Calculated properties

| compound | space group | functional | density of states at the Fermi energy [per eV per atom] |
|---|---|---|---|
| ordered BaIn0.5Ga1.5Sn2 | #115 | r²SCAN | 0.34 |
| 6H-SrIrO3 | #15 | r²SCAN | 0.40 |